First-principles data

| Crystal | Space group | Functional | Volume of the conventional unit cell [Å³] | Number of formula units Z |
|---|---|---|---|---|
| Sn$_{2}$SSe | Pmn2$_{1}$ | rev-vdW-DF2 | 207.5 | 2 |